| Crystal | Symmetry | Method | Result |
|---|---|---|---|
| Y2TeSe | P63/mmc | r²SCAN+rVV10 | CIELAB lightness L* 75; CIE 1976 a* coordinate -2; yellowness (b*) 21; CIE 1976 a,b chroma 21 |
| K₃NaZn₂Sn₂ | Pm | r²SCAN | electron density-of-states effective mass 1.1 m₀; effective conduction band density of states (300 K) 2.8e+19 cm⁻³; energy distance from the lowest conduction band to the next 0.67 eV; m_h* 0.89 m₀; hole DOS mass m_dh 1.2 m₀; valence band effective density of states N_v at 300 K 3.4e+19 cm⁻³ |
| C₆H₈CdCl₂N₂ | P2₁/m | r²SCAN+rVV10 | bulk-to-shear modulus ratio 2.73; longitudinal wave velocity 3.35 km s⁻¹; transverse speed of sound 1.66 km s⁻¹; mean sound speed 1.87 km s⁻¹; characteristic Debye temperature Θ 247 K; amorphous limit of the lattice thermal conductivity 0.73 W/(m·K) |
| Ge₂Se₃ | R-3m | r²SCAN+rVV10 | average phonon frequency of the Ge atoms 135 1/cm; average phonon frequency of the Se atoms 131 1/cm |